With PBEsol, we obtain for Cs₆ZnSnS₆ (No. 8) a cell volume V of 992.2 Å³ and a number of atoms in the cell of 28.
Calculations on half-Heusler LiAlSn with PET-OMAD-S (machine-learned potential) yield a cell volume V (Z = 4) of 259.2 Å³ and a volume per atom of 21.60 Å³.